compound & functional & remark & Allen-Feldman thermal conductivity at 300 K [W/(m K)] & thermal diffusivity at 300 K [mm²/s] \\
\hline
amorphous Pb40Bi35Ga25 oxide & r2SCAN+rVV10 & a learned potential made the glass; this method failed its lab check; its conductivities tend to be low & 0.390 & 0.204 \\
non-crystalline In–Si–O (26.4 at.% In, 11.3 at.% Si and 62.3 at.% O) & r2SCAN+rVV10 & a learned potential made the glass; this method failed its lab check; its conductivities tend to be low & 0.638 & 0.279 \\